Computed values

[r2SCAN] Ag₃BSe₄ (Pmn2₁, no. 31): energy above the convex hull = 86 meV/atom, atomisation energy per atom = 3.18 eV per atom, density of states at the Fermi level = 0.72 per eV per atom, bare electronic specific heat coefficient γ = 13.60 mJ/(mol K²), calculated density = 6.09 g/cm3
[r2SCAN+rVV10] bismuth (Bi) (Cmmm, no. 65): energy above the convex hull = 53 meV/atom, atomisation energy per atom = 2.49 eV per atom, density of states at the Fermi level = 0.49 per eV per atom, bare electronic specific heat coefficient γ = 1.15 mJ/(mol K²), calculated density = 10.19 g/cm3, E_form (SOC) = 0.062 eV per atom [experiment: Bi (R-3m): cohesive energy = 2.15 eV per atom (0 K), Sommerfeld coefficient = 0.008 mJ/(mol K²); Bi (native bismuth, R-3m): density = 9.8 g/cm³]
[r2SCAN+rVV10] FeSrB (P4/nmm, no. 129): energy above the convex hull = 148 meV/atom, atomisation energy per atom = 4.47 eV per atom, density of states at the Fermi level = 0.49 per eV per atom, bare electronic specific heat coefficient γ = 3.45 mJ/(mol K²), calculated density = 4.28 g/cm3
[r2SCAN] Bi₂In₉Ba₃ (Immm, no. 71): energy above the convex hull = 71 meV/atom, atomisation energy per atom = 2.79 eV per atom, density of states at the Fermi level = 0.44 per eV per atom, bare electronic specific heat coefficient γ = 14.4 mJ/(mol K²), calculated density = 7.00 g/cm3, E_form (SOC) = -0.484 eV per atom
[r2SCAN] perovskite PdSrH₃: energy above the convex hull = 0.0 meV/atom, atomisation energy per atom = 3.16 eV per atom, density of states at the Fermi level = 0.13 per eV per atom, bare electronic specific heat coefficient γ = 1.50 mJ/(mol K²), calculated density = 5.85 g/cm3
[r2SCAN+U+rVV10] MnCu₂Cs₃Br₈ (P3̄m1, no. 164): energy above the convex hull = 49 meV/atom, density of states at the Fermi level = 0.39 per eV per atom, bare electronic specific heat coefficient γ = 13.0 mJ/(mol K²), calculated density = 4.33 g/cm3
[r2SCAN] AlCo₂La₂ (C2/c, no. 15): energy above the convex hull = 117 meV/atom, atomisation energy per atom = 4.31 eV per atom, density of states at the Fermi level = 0.69 per eV per atom, bare electronic specific heat coefficient γ = 8.15 mJ/(mol K²), calculated density = 6.73 g/cm3
[r2SCAN+rVV10] AgNb2Se4S2 (C2/m): energy above the convex hull = 76 meV/atom, atomisation energy per atom = 4.46 eV per atom, density of states at the Fermi level = 0.56 per eV per atom, bare electronic specific heat coefficient γ = 11.79 mJ/(mol K²), calculated density = 5.73 g/cm3
[r2SCAN] Fe₄Er₃Ge₄ (Immm, no. 71): energy above the convex hull = 32 meV/atom, density of states at the Fermi level = 0.54 per eV per atom, bare electronic specific heat coefficient γ = 14.0 mJ/(mol K²), calculated density = 8.89 g/cm3, total magnetic moment without the 4f contribution = 0.00 μB per formula unit
[r2SCAN] Sc3Zn4Ga2 (C2/m): energy above the convex hull = 20 meV/atom, atomisation energy per atom = 3.15 eV per atom, density of states at the Fermi level = 0.46 per eV per atom, bare electronic specific heat coefficient γ = 9.81 mJ/(mol K²), calculated density = 5.75 g/cm3
[r2SCAN+rVV10] Y₄GeTe₄ (C2/m, no. 12): energy above the convex hull = 0.0 meV/atom, atomisation energy per atom = 5.07 eV per atom, density of states at the Fermi level = 0.014 per eV per atom, bare electronic specific heat coefficient γ = 0.27 mJ/(mol K²), calculated density = 5.56 g/cm3, E_form (SOC) = -1.572 eV per atom
[r2SCAN] PtRaH₃ (C2/c, no. 15): energy above the convex hull = 44 meV/atom, atomisation energy per atom = 3.42 eV per atom, density of states at the Fermi level = 0.14 per eV per atom, bare electronic specific heat coefficient γ = 1.65 mJ/(mol K²), calculated density = 8.38 g/cm3, E_form (SOC) = -0.577 eV per atom
[r2SCAN+rVV10] Cm₂SiBr₂ (P3̄m1, no. 164): energy above the convex hull = 8 meV/atom, atomisation energy per atom = 4.63 eV per atom, density of states at the Fermi level = 0.12 per eV per atom, bare electronic specific heat coefficient γ = 0.35 ×10⁻⁴ k_B/K per atom, calculated density = 7.58 g/cm3, total moment μ_tot = 14 μB per formula unit
[r2SCAN] RuCo₅Zr₆ (Cmmm, no. 65): energy above the convex hull = 7 meV/atom, atomisation energy per atom = 5.72 eV per atom, density of states at the Fermi level = 0.54 per eV per atom, bare electronic specific heat coefficient γ = 15.4 mJ/(mol K²), calculated density = 7.82 g/cm3
[r2SCAN] NbRuZn4 (F-43m): energy above the convex hull = 72 meV/atom, atomisation energy per atom = 3.25 eV per atom, density of states at the Fermi level = 0.47 per eV per atom, bare electronic specific heat coefficient γ = 6.72 mJ/(mol K²), calculated density = 9.15 g/cm3
[r2SCAN] YbHf2Ir3 (P4/mmm): energy above the convex hull = 20 meV/atom, atomisation energy per atom = 6.96 eV per atom, density of states at the Fermi level = 0.84 per eV per atom, bare electronic specific heat coefficient γ = 11.88 mJ/(mol K²), calculated density = 16.84 g/cm3, E_form (SOC) = -0.950 eV per atom
[r2SCAN+U] TiYbF₆ (P1̄, no. 2): energy above the convex hull = 17 meV/atom, density of states at the Fermi level = 0.79 per eV per atom, bare electronic specific heat coefficient γ = 14.80 mJ/(mol K²), calculated density = 4.24 g/cm3
[r2SCAN] Y3GeOS (P21/m): energy above the convex hull = 87 meV/atom, atomisation energy per atom = 5.85 eV per atom, density of states at the Fermi level = 0.28 per eV per atom, bare electronic specific heat coefficient γ = 3.96 mJ/(mol K²), calculated density = 4.76 g/cm3
[r2SCAN+U+rVV10] NiPdF2 (R-3m): energy above the convex hull = 533 meV/atom, density of states at the Fermi level = 0.82 per eV per atom, bare electronic specific heat coefficient γ = 7.72 mJ/(mol K²), calculated density = 6.03 g/cm3
[r2SCAN] HfZrGe (P-62m): energy above the convex hull = 0.0 meV/atom, atomisation energy per atom = 6.08 eV per atom, density of states at the Fermi level = 0.43 per eV per atom, bare electronic specific heat coefficient γ = 3.03 mJ/(mol K²), calculated density = 9.55 g/cm3, E_form (SOC) = -0.767 eV per atom
[r2SCAN] YAu4Ge2 (Cmmm): energy above the convex hull = 85 meV/atom, atomisation energy per atom = 4.01 eV per atom, density of states at the Fermi level = 0.28 per eV per atom, bare electronic specific heat coefficient γ = 4.62 mJ/(mol K²), calculated density = 12.58 g/cm3, E_form (SOC) = -0.365 eV per atom
[r2SCAN] Cu₂AgTeS (P2₁/m, no. 11): energy above the convex hull = 65 meV/atom, atomisation energy per atom = 3.29 eV per atom, density of states at the Fermi level = 0.49 per eV per atom, bare electronic specific heat coefficient γ = 5.80 mJ/(mol K²), calculated density = 6.84 g/cm3, E_form (SOC) = -0.116 eV per atom
[r2SCAN] Pt₆B (C2/c, no. 15): energy above the convex hull = 40 meV/atom, atomisation energy per atom = 5.85 eV per atom, density of states at the Fermi level = 0.96 per eV per atom, bare electronic specific heat coefficient γ = 15.89 mJ/(mol K²), calculated density = 19.5 g/cm3, E_form (SOC) = -0.080 eV per atom
[r2SCAN+rVV10] Ag₂Br₃Cl (Pm, no. 6): energy above the convex hull = 21 meV/atom, atomisation energy per atom = 2.38 eV per atom, density of states at the Fermi level = 0.47 per eV per atom, bare electronic specific heat coefficient γ = 6.72 mJ/(mol K²), calculated density = 5.15 g/cm3